Simulation summary

r2SCAN+rVV10 run on BiAsTeSe2 [R3m, #160] finished: elastic shear modulus = 22.4 GPa, elastic modulus (E) = 55.3 GPa, Poisson's ratio = 0.24, calculated density = 6.81 g/cm³, K = 31.1 GPa, universal anisotropy = 1.8
r²SCAN run on CoPSe [Pbca] finished: elastic shear modulus = 113 GPa, elastic modulus (E) = 267 GPa, Poisson's ratio = 0.18, calculated density = 6.35 g/cm³, K = 138 GPa, universal anisotropy = 0.18; vs experiment: density 6.39 g/cm³ (pararammelsbergite type, 298 K, X-ray density)
r²SCAN run on BiVO4 (bismuth vanadate) [Cc, #9] finished: elastic shear modulus = 26 GPa, elastic modulus (E) = 68 GPa
r²SCAN run on Ca2LaTi3N6 [Pmmn, #59] finished: elastic shear modulus = 76 GPa, elastic modulus (E) = 195 GPa
r²SCAN run on Sc3Si [Pnma, #62] finished: elastic shear modulus = 46.1 GPa, elastic modulus (E) = 115 GPa, Poisson's ratio = 0.25, calculated density = 3.09 g/cm³, K = 75.2 GPa, universal anisotropy = 0.25
r2SCAN+D4 run on Y3ZnC3 [P4/mmm, #123] finished: elastic shear modulus = 58 GPa, elastic modulus (E) = 148 GPa
r²SCAN run on Na3FeSe3 [P21/c, #14] finished: elastic shear modulus = 11.6 GPa, elastic modulus (E) = 30.2 GPa, Poisson's ratio = 0.30, calculated density = 3.48 g/cm³, K = 24.5 GPa, universal anisotropy = 0.45
r²SCAN run on Mg2As [I4/mmm] finished: elastic shear modulus = 36.7 GPa, elastic modulus (E) = 91.6 GPa, Poisson's ratio = 0.25, calculated density = 3.49 g/cm³, K = 60.0 GPa, universal anisotropy = 0.08